Simulation summary

We ran r2SCAN meta-GGA on GaCuRbF6 in C2, no. 5 and found that its total spin moment is 1.00 μB/formula unit.